DFT results

Ca2O6PtZn in P21/c, monoclinic by r²SCAN → mean atomic volume 12 Å³/atom